r2SCAN + SOC gives chalcopyrite ZnSnP2 (space group #122) an undoped a-axis Seebeck coefficient at 900 K of -270 uV/K and a S_c (undoped, 900 K) of -229 uV/K.
r2SCAN with HSE06 band edges gives a missing O atom in GaO (space group #92) an unpaired electron count at charge +2 of 0.00, an unpaired electron count at charge 0 of 0.00, an unpaired electron count at charge -1 of 1 and an unpaired electron count at charge -2 of 0.00.
r2SCAN with HSE06 band edges gives the HfO2–Cd3Mo interface (remark: a learned potential made the glass; doubtful) an E_F − E_v at the interface of 4.02 eV.
r2SCAN+rVV10 with HSE06 band edges gives the Nd2O2Se(0001)/InP(111)B interface (remark: 4f levels left out) a valence-band offset (film minus the substrate) of 0.216 eV and a conduction-band offset (film minus the substrate) of 1.82 eV.
r²SCAN predicts that LaScTeO6 (space group #163) (evaluated at temperature T = 300 K) has a κ_L,a of 6.2 W/(m K), a lattice thermal conductivity along the b axis of 6.2 W/(m K) and a lattice thermal conductivity κ_l in the c direction of 5.1 W/(m K).
r²SCAN predicts that ordered TbTe0.5S0.5 (space group #160) (remark: 4f moments left out) has a magnetization M of 0.00 μB per atom.
r2SCAN+rVV10 gives Na3Sr2EuBiSb2 (space group Amm2) a principal component of the electric field gradient at the strontium site of 5.02 ×10²¹ V/m², an asymmetry parameter of the electric field gradient at Sr of 0.15, an abs(C_Q) for Sr of 37.1 MHz, a highest zero-field quadrupole resonance frequency of the Sr nuclei of 6.16 MHz, a principal component of the electric field gradient at the europium site of 10.6 ×10²¹ V/m² and an asymmetry parameter of the electric field gradient at Eu of 0.00.
HSE gives Ca3(AsO4)2 (space group #166) a calculated band gap of 6.19 eV.